DFT results

Q: What does r2SCAN+rVV10 give for NaGaSe$_{2}$ [I4/mcm]?
A: The calculated band-gap energy is 2.06 eV.

Task: estimate the HSE06 result for Zn2PaI8 [C2/m].
Answer: calculated band-gap energy 3.18 eV

Task: estimate the r²SCAN result for Tb3Co11B4 [P6/mmm] (remark: 4f levels left out).
Answer: calculated band-gap energy 0.00 eV

Q: What does HSE06 give for GdRhP [I4$_{1}$md]?
A: The calculated band-gap energy is 0.00 eV.